| crystal | theory | remark | result |
|---|---|---|---|
| amorphous Y0.7La0.3O0.91N0.39/GaN interface | r²SCAN with hybrid band edges | a learned potential made the glass | valence band offset Ev(GaN) − Ev(Y0.7La0.3O0.91N0.39) -0.47 eV |
| crystalline Pd3V gate electrode on amorphous ZrO2 | r²SCAN with HSE06 band edges | a learned potential made the glass; doubtful | Schottky barrier to the valence band 3.494 eV |